Calculated properties

With r²SCAN, we obtain for PuScSe2 (R-3m) a nearest neighbours (Sc–Se) of 2.74 Å and a nearest neighbours (Pu–Se) of 2.95 Å.
Calculations on Zn6AgNiRh4 (I4/mmm) with r²SCAN yield a density of states within about 0.4 eV of the Fermi level of 0.394 states/eV per atom.
Calculations on TaCu3Te2S2 (Cmm2) with r²SCAN yield a largest Pockels coefficient of 1.69 pm/V, a largest n3r of 33.0 pm/V and a largest n3r over the permittivity along the field of 4.12 pm/V.
With r²SCAN shifted to the HSE06 gap, we obtain for AuLi3O2 (P4_2/mnm) an onset of direct absorption at 1 per μm of 3.92 eV, a calculated onset above band gap of 0.14 eV, an onset of direct absorption at 10 per μm of 4.41 eV, a direct absorption at 589 nm of 0.00 per μm and an efficiency of an ideal solar cell 0.5 μm thick by direct absorption of 0.1 %.
Calculations on Zn5AgSi (P4/mmm) with HISS yield a lowest optical phonon at the zone centre (negative if imaginary) of 80.55 cm⁻¹.
Calculations on Ti5MoIr6 (Immm) with r²SCAN yield a resistivity times mean free path along worst axis of 30.4 ×10⁻¹⁶ Ω m².
With HSE06 with r²SCAN's spin-orbit shift, we obtain for SrFI on WSe2 a calculated lower sheet's gap of 1.72 eV and a calculated upper sheet's gap of 5.42 eV.
Calculations on C14H13Cl2NO3 (P-1) with r²SCAN+rVV10 yield a calculated band gap of 2.41 eV.
With r²SCAN+U, we obtain for the Ba3Mo2O18P4 (0 1 0) surface (P-1) (outermost layer O, subsurface O and Ba2O2, from the bulk band edges) a surface electron affinity of 3.21 eV.
With SCAN+rVV10, we obtain for TiTe3 (P4/mmm) a volume of 28.1 Å³ per atom.
With r²SCAN, we obtain for CsK3Mg2Sn2 (Pm) a volume of 41.6 Å³ per atom.
Calculations on TmOI (P4/nmm) with r²SCAN+rVV10 yield a rms displacement along one axis at 0 K (Tm) of 0.031 Å, a rms displacement along one axis at 0 K (O) of 0.051 Å and a rms displacement along one axis at 0 K (I) of 0.043 Å.
Calculations on Si on Mg's site in Na2MgSi5O12 (P2/c) (in the growth that favours it most) with r²SCAN with HSE06 band edges (remark: further charges may be stable) yield a formation energy with Fermi level at valence band top (charge +2) of -4.97 eV and a formation energy with Fermi level at valence band top (charge 0) of 4.17 eV.
Calculations on MnPSe3 (C2/m) (at 300 K) with r²SCAN+rVV10 yield a frequency below which heat is carried (50%) of 36 cm-1 and a frequency below which heat is carried (90%) of 75 cm-1.
With r²SCAN, we obtain for Ag2GeAsSe4 (P1) a volume of 22.6 Å³ per atom.
With r²SCAN, we obtain for Al2Ga2MgCa (P-3m1) a resistivity times mean free path along worst axis of 14.8 ×10⁻¹⁶ Ω m².
Calculations on orthorhombic InLaO3 ([100] axis strained uniaxially by -2.25%) with r²SCAN0 yield a calculated smallest direct gap of 5.661 eV, an energy relative to the unstrained cell of 3.774 meV/atom and a uniaxial stress, positive in tension of -3.853 GPa.
With r²SCAN, we obtain for SrBa3Sb2O9 (P-1) a static dielectric constant of 20.5.
Calculations on Ni3Co2SbP6O24 (P1) with HSE06 yield a sizes of the largest moments within atomic spheres (Co) of 2.66 μB, a sizes of the largest moments within atomic spheres (Ni) of 1.88 μB and a sizes of the largest moments within atomic spheres (O) of 0.30 μB.
With r²SCAN+U, we obtain for CsPuIrO6 (C2/m) a net magnetic moment of 0.08 μB per atom.
With PBEsol+DMFT, we obtain for the CoMn3V2Si2 (11-20) surface (R3m) (t_film = 3.9 Å) a largest lasting moment of a d shell in the paramagnet of 1.723 μB, a largest instantaneous moment of a d shell of 2.572 μB and a mass enhancement of the quasiparticles of 2.527.
With r²SCAN, we obtain for Al2SrAs2 (P2/m) a formation energy of -0.83 eV per atom.
With HSE06, we obtain for the point defect Pm_Cu in CuBaSF (P4/nmm) (remark: further charges may be stable; 4f levels left out) a transition level above valence band (+2/+1) of 1.64 eV, a transition level below conduction band (+2/+1) of 1.12 eV, a transition level above valence band (+1/0) of 2.12 eV, a transition level below conduction band (+1/0) of 0.64 eV, a transition level above valence band (0/-2) of 2.42 eV and a transition level below conduction band (0/-2) of 0.35 eV.
Calculations on crednerite MnCuO2 with BLYP yield an isotropic shear modulus of 39.0 GPa, an isotropic Young's modulus of 101 GPa, an isotropic Poisson's ratio of 0.299, an elastic constant C11 of 66.7 GPa, an elastic constant C12 of 41.1 GPa and an elastic constant C13 of 45.2 GPa.
With r²SCAN+U, we obtain for CoZn2F6 (C2/c) a net magnetic moment of 0.00 μB per atom.
With r²SCAN, we obtain for MgGaF5 (C2221) a hole mass (along c) of 8.0 m_e, a hole mass (along a) of 16 m_e and a hole mass (along b) of 42 m_e.
With r²SCAN, we obtain for B2 MgO a density of 3.71 g/cm³, an energy above competing phases of 810 meV/atom and a cohesive energy of 4.44 eV/atom. Experiment gives MgO (Fm-3m) a cohesive energy of 1000 kJ/mol. Experiment gives MgO (magnesia, Fm-3m) a density of 3.58 g/cm³.
With BLYP, we obtain for Bi3Sr6I2Br (C2/m) a hole mass (harmonic mean over directions) of 0.396 m_e and an energy of mixing from Sr2BiI and Sr2BiBr in the R-3m structure of 3.265 meV/atom.
With HSE06 + spin-orbit coupling, we obtain for CdSiSb2 (I-42d) a undoped conductivity over relaxation time (600 K) of 0.00057 ×10¹⁸ per Ω m s and a undoped conductivity over relaxation time (900 K) of 0.021 ×10¹⁸ per Ω m s.
With r²SCAN, we obtain for the point defect Vac_Nb⁰ in VNbP (Pnma) (Nb-rich conditions) a unrelaxed formation energy of 2.39 eV.
With PBEsol+DMFT at 600 K with U = 4 eV and no U on the anions, we obtain for Mn2O3 (R-3) (u: 4.0, double counting: following, bands: pbesol, kelvin: 600, wavelength: 633) a paramagnet's gap in DMFT's optics of 1.5 eV, a reflectance at 633 nm by DMFT of 28 %, an absorption coefficient at 633 nm by DMFT of 15.1 per μm, a photon energy at which an insulator's absorption reaches 5 per μm by DMFT of 1.6 eV and a solar absorptance of an insulator's 200 nm film by DMFT of 56 %. As measured, Mn2O3 (ζ, perovskite, P-1) has a band gap of 0.45 eV (direct).
Calculations on Zn4BeS3Se2 (I-4m2) with PET-MAD-S 1.6 (machine-learned potential) yield a lowest optical phonon at the zone centre (negative if imaginary) of 65.85 cm⁻¹.